Simulation summary

- ZnInSn [No. 129], on the lattice of ZnInGa: PBEsol density of states within about 0.2 eV of the Fermi level 0.380 states/eV per atom
- L21 MnCo₂Al, +2.4% biaxial strain in the (111) plane: OFR2 density of states within about 0.2 eV of the Fermi level 0.554 states/eV per atom, mean Fermi velocity 1.721 10⁵ m/s, spin polarisation near the Fermi level 70.42 %, largest spin moment on one atom 2.739 μB, energy relative to the unstrained cell 17.74 meV/atom, mean in-plane stress, positive in tension 10.73 GPa
- CoCu₂ [No. 164], -1.5% biaxial strain in the (0001) plane: mBEEF density of states within about 0.2 eV of the Fermi level 0.520 states/eV per atom, mean Fermi velocity 5.480 10⁵ m/s, spin polarisation near the Fermi level -47.46 %, largest spin moment on one atom 1.825 μB
- SbAl4PAs4 [Imm2], at 2 GPa: r2SCAN density of states within about 0.2 eV of the Fermi level 0.231 states/eV per atom
- MgPdGa [No. 62], (100)-oriented surface, 8.7 Å film: r2SCAN density of states within about 0.2 eV of the Fermi level 0.437 states/eV per atom
- Hf₆C₃N₂O [No. 12], (100)-oriented surface, 20.5 Å film: PBEsol density of states within about 0.2 eV of the Fermi level 0.247 states/eV per atom
- VNbMo4 [P-3m1]: r2SCAN (remark: doubtful) density of states within about 0.2 eV of the Fermi level 0.487 states/eV per atom
- CoNi₃Al₄ [No. 47], -1% biaxial strain in the (100) plane: r2SCAN density of states within about 0.2 eV of the Fermi level 0.491 states/eV per atom, energy relative to the unstrained cell 1.597 meV/atom, mean in-plane stress, positive in tension -1.703 GPa